{"formula": "MgIrIn", "sg": "Fddd", "xc": "r²SCAN", "ε′(633 nm)": -0.38, "imaginary part of the dielectric function at 633 nm": 8.9}
{"formula": "Zr6C2N", "sg": "P-31m", "xc": "r²SCAN", "ε′(633 nm)": 1.6, "imaginary part of the dielectric function at 633 nm": 14}